DFT results

Ce3AlCl3 in Pm-3m
functional: DFT-r2SCAN
total spin moment per formula unit: 1.14 μB

Zr₂Si in I4/mcm
functional: DFT-r2SCAN
total spin moment per formula unit: 0.00 μB

Hf₃Sn in I4/mmm
functional: DFT-r2SCAN
total spin moment per formula unit: 0.00 μB

RuAs in Pnma
functional: DFT-r2SCAN
total spin moment per formula unit: 0.00 μB

Co₃Ag₃Sn₂ in Pmm2
functional: SCAN
remark: another spin order may be lower
total spin moment per formula unit: 5.47 μB

Y3Ru2Cd in P4/mmm
functional: DFT-r2SCAN
total spin moment per formula unit: 0.00 μB

CoTa2 in Fm-3m
functional: DFT-PBEsol
remark: another spin order may be lower
total spin moment per formula unit: 0.79 μB

Sc₂Co₂Sn in Cmmm
functional: DFT-r2SCAN
total spin moment per formula unit: 1.82 μB